Calculated properties

GaPdY2 (P4/mmm) was studied in DFT (r2SCAN), where its energy above hull (E_hull) equals 71 meV per atom, its atomisation energy per atom equals 4.57 eV atom⁻¹, its DOS at EF equals 0.54 per eV per atom, its bare electronic specific heat coefficient γ equals 5.12 mJ/(mol K²) and its crystal density equals 6.64 g/cc.

lithium cadmium borate (LiCdBO3) (P-1) was studied in DFT (r2SCAN), where its phonon contribution to the entropy (T = 50 K) equals 9.0 J/(mol K), its phonon contribution to the entropy (T = 100 K) equals 28.2 J/(mol K), its phonon contribution to the entropy (T = 200 K) equals 69.0 J/(mol K), its phonon contribution to the entropy (T = 298 K) equals 104.4 J/(mol K), its phonon contribution to the entropy (T = 600 K) equals 184.8 J/(mol K) and its phonon contribution to the entropy (T = 1000 K) equals 254.4 J/(mol K).

AsCaFZn (P4/nmm) was studied in DFT (r2SCAN), where its constant-volume heat capacity at 50 K equals 24.4 J/(mol K), its constant-volume heat capacity at 100 K equals 58.8 J/(mol K), its constant-volume heat capacity at 200 K equals 85.6 J/(mol K), its constant-volume heat capacity at 298 K equals 92.8 J/(mol K), its constant-volume heat capacity at 600 K equals 98.0 J/(mol K) and its constant-volume heat capacity at 1000 K equals 99.2 J/(mol K).

Al11GaMg17 (Cm) was studied in DFT (r2SCAN), where its energy above hull (E_hull) equals 5 meV per atom, its atomisation energy per atom equals 2.49 eV atom⁻¹, its DOS at EF equals 0.32 per eV per atom, its bare electronic specific heat coefficient γ equals 21.5 mJ/(mol K²) and its crystal density equals 2.27 g/cc.

AgCa2Zn6 (Fm-3m) was studied in DFT (r2SCAN), where its energy above hull (E_hull) equals 117 meV per atom, its atomisation energy per atom equals 1.92 eV atom⁻¹, its DOS at EF equals 0.52 per eV per atom, its bare electronic specific heat coefficient γ equals 10.89 mJ/(mol K²) and its crystal density equals 5.47 g/cc.

TiPd2Zn3 (P4mm) was studied in PBEsol+DMFT, where its linear specific heat coefficient γ equals 18.006 mJ/(mol K²).

Within r2SCAN+U, MnCr2IrO8 (Cmmm) is found to have an energy above hull (E_hull) of 5 meV per atom, a DOS at EF of 0.25 per eV per atom, a bare electronic specific heat coefficient γ of 7.1 mJ/(mol K²), a crystal density of 6.74 g/cc and a DFT+SOC formation energy of -1.776 eV atom⁻¹.

Within r2SCAN+U, FePO4·H2O (C2/c) is found to have a phonon contribution to the entropy (T = 50 K) of 5.4 J/(mol K), a phonon contribution to the entropy (T = 100 K) of 25.2 J/(mol K), a phonon contribution to the entropy (T = 200 K) of 73.8 J/(mol K), a phonon contribution to the entropy (T = 298 K) of 117.0 J/(mol K), a phonon contribution to the entropy (T = 600 K) of 221.4 J/(mol K) and a phonon contribution to the entropy (T = 1000 K) of 316.8 J/(mol K).

Within DFT (r2SCAN), O8Ru3Ti (Immm) is found to have an equilibrium volume at 300 K of 10.66 Å3/atom, a ρ(300 K) of 6.22 g/cc, a bulk modulus K0 in the static approximation of 253 GPa, a bulk modulus (0 K) of 247 GPa, a bulk modulus (300 K) of 245 GPa and a constant-pressure heat capacity at 300 K of 226 J/(mol K).

Within PBEsol+DMFT, Sc3TiBi2P2 (P3m1) is found to have a linear specific heat coefficient γ of 16.728 mJ/(mol K²).

FeMnP2Zr (F222) was studied in PBEsol+DMFT, where its linear specific heat coefficient γ equals 8.685 mJ/(mol K²).

Experiment gives Mn (I-43m) a standard entropy of 32.01 J/(mol K) (298 K). hcp elemental manganese (Mn) (P6_3/mmc) was studied in DFT (PBEsol), where its entropy at 298.15 K equals 28.30 J/(mol K).